Calculated properties

r2SCAN run on Cu2MgSiS4 in No. 121 finished: volume of the conventional unit cell = 297.3 Å³, number of atoms in the cell = 16
r2SCAN run on Ga2AsSb in P3m1 finished: volume of the conventional unit cell (4 atoms) = 103.2 Å³
PET-OMat-S (machine-learned potential) run on InAlN2 in No. 160 finished: volume of the conventional unit cell (hexagonal axes) = 159.0 Å³, number of formula units Z = 3
r2SCAN0 run on BiMg15Si8O32 in No. 166 finished: volume of the conventional unit cell (hexagonal axes, Z = 3) = 1608 Å³, volume per atom = 9.570 Å³
PBEsol run on CoPd in No. 187 finished: volume of the conventional unit cell (Z = 1) = 25.66 Å³
HSE06+D3(BJ) run on ZrMoS3Te in No. 156 finished: volume of the conventional unit cell = 117.4 Å³, number of formula units Z = 1
r2SCAN run on TlSe-type InGaTe2 in I4/mcm finished: volume of the conventional unit cell (16 atoms) = 494.9 Å³
AM05 run on KZrAsO5 in C2/c finished: volume of the conventional unit cell = 470.9 Å³, number of formula units Z = 4
r2SCAN run on Pt3Si in C2/m finished: volume of the conventional unit cell (Z = 4) = 238.2 Å³, volume per atom = 14.89 Å³
SevenNet-0 (machine-learned potential) run on β-tridymite SiO2 finished: volume of the conventional unit cell = 207.4 Å³, number of atoms in the cell = 12
SevenNet-l3i5 (machine-learned potential) run on TeO2 in No. 5 finished: volume of the conventional unit cell (12 atoms) = 199.8 Å³, volume per atom = 16.65 Å³
PBEsol run on BaSnTe2 in No. 166 finished: volume of the conventional unit cell (hexagonal axes) = 439.0 Å³, number of formula units Z = 3, volume per atom = 36.58 Å³